Simulation summary

r2SCAN with HSE06 band edges gives Al on Zn's site in ZnRh2O4 (space group Fd-3m) (remark: further charges may be stable) a ZPL position for hole capture by a center of charge 0 of 2.69 eV, an E_rel (h⁺ capture at q = 0) of 0.67 eV, a ⟨ħω⟩ (h⁺ capture, initial q = 0) of 50 meV, a Huang–Rhys factor S (lower bound, hole capture, q = 0) of 13.4, a classical activation energy for non-radiative capture of a hole by the defect with charge 0 of 1.53 eV and an emission peak energy for radiative hole capture in charge state 0 of 2.02 eV.
r2SCAN with HSE06 band edges predicts that a N atom occupying a Si lattice site in MnAlSi (space group I4mm) (remark: further charges may be stable) has a zero-phonon line for electron capture in charge state +1 of 1.05 eV, a Franck–Condon shift for electron capture at charge +1 of 0.09 eV, a luminescence band maximum for radiative capture of an electron by the defect with charge +1 of 0.95 eV and a PL band width W(300 K) for electron capture by the +1 state of 0.16 eV.
r2SCAN with HSE06 band edges predicts that an O monovacancy in Y₄Zr₃O₁₂ (space group P1̄) (2i position, fractional coordinates 0.17, 0.43, 0.57) (remark: further charges may be stable) has a ZPL position for hole capture by a center of charge +1 of 3.85 eV, a ⟨ħω⟩ (h⁺ capture, initial q = +1) of 51 meV and an emission peak energy for radiative hole capture in charge state +1 of 2.59 eV.
r2SCAN with HSE06 band edges gives Zn on Mg's site in rutile MgF2 (space group P42/mnm) a zero-phonon line for electron capture in charge state +1 of 7.32 eV, a Franck–Condon shift for electron capture at charge +1 of 1.76 eV, an average phonon energy ⟨ħω⟩ for electron trapping at a defect of charge +1 of 67 meV, a lower-bound estimate of the Huang–Rhys parameter S for electron trapping in charge state +1 of 26.4, a classical activation energy for non-radiative electron capture by a centre of charge +1 of 4.37 eV and a luminescence band maximum for radiative capture of an electron by the defect with charge +1 of 5.55 eV.